Simulation summary

compound; space group; system; functional; result; measured
Y5Ni2Ge; I4/mcm, No. 140; -; r2SCAN; "E_hull 40 meV/atom; crystal binding energy relative to isolated atoms 4.69 eV atom⁻¹; D(EF) 0.88 per eV per atom; band value of the electronic specific heat coefficient 16.64 mJ/(mol K²); D_calc 5.66 g/cm3"; -
LaScGe2O7; C2, No. 5; -; r2SCAN; "molar heat capacity at constant volume at 50 K 33 J/(mol K); molar heat capacity at constant volume at 100 K 89 J/(mol K); molar heat capacity at constant volume at 200 K 164 J/(mol K); molar heat capacity at constant volume at 298 K 205 J/(mol K); molar heat capacity at constant volume at 600 K 251 J/(mol K); molar heat capacity at constant volume at 1000 K 265 J/(mol K)"; -
Sc2SiSb; Cmcm, No. 63; -; r2SCAN; "E_hull 96 meV/atom; crystal binding energy relative to isolated atoms 4.72 eV atom⁻¹; D(EF) 0.30 per eV per atom; band value of the electronic specific heat coefficient 2.88 mJ/(mol K²); D_calc 4.59 g/cm3; E_form (SOC) -0.900 eV atom⁻¹"; -
Zr5Si3Bi; P63/mcm; -; r2SCAN; "E_hull 254 meV/atom; crystal binding energy relative to isolated atoms 5.57 eV atom⁻¹; D(EF) 0.38 per eV per atom; band value of the electronic specific heat coefficient 8.10 mJ/(mol K²); D_calc 6.93 g/cm3; E_form (SOC) -0.597 eV atom⁻¹"; -
C11b HfPd2; -; -; r2SCAN; "E_hull 9 meV/atom; crystal binding energy relative to isolated atoms 5.67 eV atom⁻¹; D(EF) 0.58 per eV per atom; band value of the electronic specific heat coefficient 4.14 mJ/(mol K²); D_calc 12.87 g/cm3; E_form (SOC) -0.817 eV atom⁻¹"; -
In3O2F5; Pnma, No. 62; -; r2SCAN; "phonon contribution to the entropy (T = 50 K) 14 J/(mol K); phonon contribution to the entropy (T = 100 K) 56 J/(mol K); phonon contribution to the entropy (T = 200 K) 150 J/(mol K); phonon contribution to the entropy (T = 298 K) 226 J/(mol K); phonon contribution to the entropy (T = 600 K) 384 J/(mol K); phonon contribution to the entropy (T = 1000 K) 507 J/(mol K)"; -
Co2Ga2S5; P63/mmc, No. 194; fixed Fe2Ga2S5 cell; PBEsol+DMFT; γel 53.136 mJ/(mol K²); -
cesium hexafluoroantimonate (CsSbF6); R-3, No. 148; -; r2SCAN; "molar heat capacity at constant volume at 50 K 64.0 J/(mol K); molar heat capacity at constant volume at 100 K 101.6 J/(mol K); molar heat capacity at constant volume at 200 K 144.0 J/(mol K); molar heat capacity at constant volume at 298 K 166.4 J/(mol K); molar heat capacity at constant volume at 600 K 188.8 J/(mol K); molar heat capacity at constant volume at 1000 K 195.2 J/(mol K)"; -
Ir5NiSe8; F-43m, No. 216; fixed Co5NiSe8 cell; PBEsol+DMFT; γel 15.47 mJ/(mol K²); -
lanthanum manganite (LaMnO3); P4/mbm, No. 127; -; r²SCAN+U; "E_hull 26 meV/atom; D(EF) 0.10 per eV per atom; band value of the electronic specific heat coefficient 1.20 mJ/(mol K²); D_calc 6.68 g/cm3"; LaMnO3 (Pnma): density 6.57 g/cm³
Sr2CaRuO6; I4/m, No. 87; -; r2SCAN; "E_hull 7 meV/atom; crystal binding energy relative to isolated atoms 5.30 eV atom⁻¹; D(EF) 0.33 per eV per atom; band value of the electronic specific heat coefficient 7.7 mJ/(mol K²); D_calc 5.06 g/cm3"; -
K3Po2; C2/c, No. 15; -; r²SCAN+rVV10; "E_hull 41 meV/atom; crystal binding energy relative to isolated atoms 2.50 eV atom⁻¹; D(EF) 0.10 per eV per atom; band value of the electronic specific heat coefficient 1.15 mJ/(mol K²); D_calc 4.46 g/cm3; E_form (SOC) -0.912 eV atom⁻¹"; -
CsRb3Se2; Pmc21, No. 26; -; r²SCAN+rVV10; "molar heat capacity at constant volume at 50 K 102.6 J/(mol K); molar heat capacity at constant volume at 100 K 134.4 J/(mol K); molar heat capacity at constant volume at 200 K 145.8 J/(mol K); molar heat capacity at constant volume at 298 K 147.6 J/(mol K); molar heat capacity at constant volume at 600 K 149.4 J/(mol K); molar heat capacity at constant volume at 1000 K 149.4 J/(mol K)"; -
SrCa(O2)2; C2; -; r2SCAN; "molar heat capacity at constant volume at 50 K 17.4 J/(mol K); molar heat capacity at constant volume at 100 K 57.6 J/(mol K); molar heat capacity at constant volume at 200 K 104.4 J/(mol K); molar heat capacity at constant volume at 298 K 122.4 J/(mol K); molar heat capacity at constant volume at 600 K 140.4 J/(mol K); molar heat capacity at constant volume at 1000 K 146.4 J/(mol K)"; -
NiAu2; -; thin film exposing the (001) face, thickness ≈ 13 Å, Ag substituted for the outermost Au; PBEsol+DMFT; γel 10.215 mJ/(mol K²); -
KMgSb; P4/nmm, No. 129; -; r²SCAN+rVV10; "phonon contribution to the entropy (T = 50 K) 15.3 J/(mol K); phonon contribution to the entropy (T = 100 K) 44.4 J/(mol K); phonon contribution to the entropy (T = 200 K) 87.3 J/(mol K); phonon contribution to the entropy (T = 298 K) 115.2 J/(mol K); phonon contribution to the entropy (T = 600 K) 166.2 J/(mol K); phonon contribution to the entropy (T = 1000 K) 204.3 J/(mol K)"; -
CaAl2C2; P-3m1; -; r2SCAN; standard entropy at 298.15 K 71.10 J/(mol K); -
NiCu3; I4/mmm; -; r2SCAN; "E_hull 30 meV/atom; crystal binding energy relative to isolated atoms 4.05 eV atom⁻¹; D(EF) 0.41 per eV per atom; band value of the electronic specific heat coefficient 3.88 mJ/(mol K²); D_calc 9.30 g/cm3"; -
Mg3Pt2Au; P4/mmm; -; r2SCAN; "E_hull 9 meV/atom; crystal binding energy relative to isolated atoms 4.12 eV atom⁻¹; D(EF) 0.25 per eV per atom; band value of the electronic specific heat coefficient 3.48 mJ/(mol K²); D_calc 11.34 g/cm3; E_form (SOC) -0.777 eV atom⁻¹"; -
Y3RhAu; P21/c, No. 14; -; r2SCAN; "E_hull 32 meV/atom; crystal binding energy relative to isolated atoms 5.00 eV atom⁻¹; D(EF) 0.73 per eV per atom; band value of the electronic specific heat coefficient 8.60 mJ/(mol K²); D_calc 7.45 g/cm3; E_form (SOC) -0.773 eV atom⁻¹"; -
YIrB4; Pbam, No. 55; -; r2SCAN; "E_hull 53 meV/atom; crystal binding energy relative to isolated atoms 6.65 eV atom⁻¹; D(EF) 0.18 per eV per atom; band value of the electronic specific heat coefficient 2.58 mJ/(mol K²); D_calc 8.75 g/cm3; E_form (SOC) -0.648 eV atom⁻¹"; -
HfTiSi2O8; I-4m2, No. 119; -; r2SCAN; "molar heat capacity at constant volume at 50 K 16 J/(mol K); molar heat capacity at constant volume at 100 K 66 J/(mol K); molar heat capacity at constant volume at 200 K 150 J/(mol K); molar heat capacity at constant volume at 298 K 198 J/(mol K); molar heat capacity at constant volume at 600 K 262 J/(mol K); molar heat capacity at constant volume at 1000 K 284 J/(mol K)"; -
Co3ZnAl2; P4/mmm, No. 123; -; r2SCAN; "E_hull 55 meV/atom; crystal binding energy relative to isolated atoms 4.13 eV atom⁻¹; D(EF) 0.32 per eV per atom; band value of the electronic specific heat coefficient 4.56 mJ/(mol K²); D_calc 7.19 g/cm3"; -
Rb3Se2S; P-62m, No. 189; -; r²SCAN+rVV10; "phonon contribution to the entropy (T = 50 K) 60.0 J/(mol K); phonon contribution to the entropy (T = 100 K) 134.4 J/(mol K); phonon contribution to the entropy (T = 200 K) 226.8 J/(mol K); phonon contribution to the entropy (T = 298 K) 283.8 J/(mol K); phonon contribution to the entropy (T = 600 K) 387.0 J/(mol K); phonon contribution to the entropy (T = 1000 K) 463.2 J/(mol K)"; -